DFT results

Compound; Symmetry; Method; Result
KCdAs; Pnma; r²SCAN+rVV10; cell volume V (Z = 4) 304.1 Å³
Nb5Ni; P4/mmm; HSEsol; "unit cell volume (Z = 1) 97.34 Å³; volume per atom 16.22 Å³"
zabuyelite (Li2CO3); C2/c; BEEF-vdW; unit cell volume (24 atoms) 245.0 Å³
SnO; Pmn21; r²SCAN+rVV10; conventional cell volume (Z = 2) 75.55 Å³
high-temperature clinoenstatite (MgSiO3); C2/c; PET-OMat-S (machine-learned potential); unit cell volume (Z = 8) 446.9 Å³
BiAs; R3m; r²SCAN+D4; "cell volume (hexagonal axes) 168.1 Å³; number of atoms in the cell 6"
V3Ru5; Pbam; r²SCAN+SOC; "unit cell volume (Z = 2) 215.3 Å³; volume per atom 13.46 Å³"
ZrTi2S3H3Br3; Cm; HSE06+D3; "volume of the unit cell 394.0 Å³; number of atoms in the cell 24; volume per atom 16.42 Å³"
(H3O)NH4Ge2I6; R3; r²SCAN+rVV10; unit cell volume (hexagonal axes, Z = 3) 1213 Å³
ZrPt6Ag; P4/mmm; DFT-r2SCAN; conventional cell volume (8 atoms) 127.9 Å³
perovskite DyVO3; -; r²SCAN+U; unit cell volume (20 atoms) 223.4 Å³
CdZn6Se3Te4; R3m; PET-MAD-S 1.6 (machine-learned potential); cell volume V (hexagonal axes, Z = 3) 1126 Å³
chalcopyrite CuAlSe2; I-42d; r²SCAN+rVV10; "cell volume 341.8 Å³; number of formula units Z 4"
MgMo3S4; P-1; DFT-r2SCAN; conventional cell volume (Z = 2) 283.7 Å³
K24Ag7RhF48; P-1; DFT-r2SCAN; volume of the unit cell (Z = 1) 1313 Å³
TiPd2Sb; P4/mmm; DFT-PBEsol; unit cell volume (4 atoms) 65.07 Å³
Nb5B6; Cmmm; DFT-PBEsol; "unit-cell volume 233.8 Å³; number of formula units Z 2; volume per atom 10.63 Å³"
B-Nb2O5; C2/c; WC; "unit-cell volume (Z = 4) 335.5 Å³; volume per atom 11.98 Å³"
Ti6Al2As; P-62m; DFT-r2SCAN; "unit cell volume (Z = 1) 149.6 Å³; volume per atom 16.62 Å³"
Na5NdW4O16; I41/a; DFT-r2SCAN; "unit cell volume 1524 Å³; number of formula units Z 4; volume per atom 14.65 Å³"
Ti3MoRu2; P4/mmm; r²SCAN+rVV10; "unit-cell volume 88.71 Å³; number of formula units Z 1"
CaO; P63/mmc; DFT-r2SCAN; unit cell volume (4 atoms) 55.49 Å³
chalcopyrite AgInS2; I-42d; SevenNet-0 (machine-learned potential); volume of the unit cell (Z = 4) 405.8 Å³
LiAlGe2Si7As2; R3m; DFT-r2SCAN; "unit-cell volume (hexagonal axes, Z = 3) 825.2 Å³; volume per atom 21.16 Å³"